{"compound": "Ti2S", "space_group": "Pnnm", "method": "DFT-PBEsol", "r.m.s. band velocity at the Fermi level [×10⁶ m/s]": 0.20, "logarithmic average phonon frequency ω_log [meV]": 26, "λ-weighted rms phonon frequency √⟨ω²⟩ [meV]": 30, "electron-phonon coupling constant λ times mean square phonon energy [meV²]": 310, "median phonon energy weighted by α²F(ω)/ω [meV]": 27, "maximum phonon energy [meV]": 53}
{"compound": "rock salt ThAs", "method": "DFT-r2SCAN", "r.m.s. band velocity at the Fermi level [×10⁶ m/s]": 0.63, "logarithmic average phonon frequency ω_log [meV]": 12, "λ-weighted rms phonon frequency √⟨ω²⟩ [meV]": 14, "electron-phonon coupling constant λ times mean square phonon energy [meV²]": 83, "median phonon energy weighted by α²F(ω)/ω [meV]": 11, "maximum phonon energy [meV]": 24}